ScTa4B6 (space group Cmmm), (001) surface, ending in half a plane of Ta2B4 over ScTa2B2 by DFT (r2SCAN) => surface energy 4.08 J/m²